Calculated properties

Q: What does r2SCAN give for CaFe2O6 (P-31m, No. 162)?
A: The D_calc is 4.04 g/cc, the formation energy ΔEcp relative to the most competing phases is -37 meV/atom and the cohesive energy per atom is 4.94 eV atom⁻¹.

Task: estimate the rev-vdW-DF2 result for TaRh2Al (P4/mmm, No. 123) (-3% [110] uniaxial strain).
Answer: DOS near EF (about ±0.2 eV) 0.499 states/eV per atom, Fermi-surface average of vF 6.001 10⁵ m/s, strain energy 9.414 meV/atom and axial stress under uniaxial loading (tensile positive) -6.713 GPa